First-principles data

ordered BaIn₂Ga₀.₅Al₁.₅ (P4̄m2) | r²SCAN | states at the Fermi level per eV per atom of its element (Ba 5d): 0.20 | states at the Fermi level per eV per atom of its element (In 5s): 0.043 | states at the Fermi level per eV per atom of its element (In 5p): 0.20 | states at the Fermi level per eV per atom of its element (Ga 4s): 0.090 | states at the Fermi level per eV per atom of its element (Ga 4p): 0.23 | states at the Fermi level per eV per atom of its element (Al 3p): 0.21
SrMg3Si2 (C2/m) | r²SCAN | states at the Fermi level per eV per atom of its element (Sr 4d): 0.25 | states at the Fermi level per eV per atom of its element (Si 3p): 0.60